Calculated properties

r²SCAN+rVV10 predicts that tetragonal zircon BiVO4 (I41/amd, tetragonal) has a volume of the unit cell of 340.1 Å³ and a number of formula units Z of 4.
HSE06 predicts that Mg2Hg2S3Te (R3m, rhombohedral) has a volume of the unit cell (hexagonal axes, 24 atoms) of 643.9 Å³.
r²SCAN+rVV10 gives RbHgScSe3 (Cmcm, orthorhombic) a volume of the unit cell (24 atoms) of 661.0 Å³.
PBEsol gives Cu3In3N2Bi2 (P4mm) a volume of the unit cell of 187.5 Å³, a number of formula units Z of 1 and a volume per atom of 18.75 Å³.
r²SCAN+D3 gives Se (P3121) a volume of the unit cell of 66.51 Å³, a number of atoms in the cell of 3 and a volume per atom of 22.17 Å³.
rVV10 gives C6Br4S4 (P21/c, monoclinic) a volume of the unit cell (28 atoms) of 598.8 Å³.
r2SCAN gives BaNb15N20 (Cm, monoclinic) a volume of the unit cell of 869.8 Å³, a number of formula units Z of 2 and a volume per atom of 12.08 Å³.
PBEsol gives Fe3Ge (Pm-3n) a volume of the unit cell of 93.46 Å³, a number of atoms in the cell of 8 and a volume per atom of 11.68 Å³.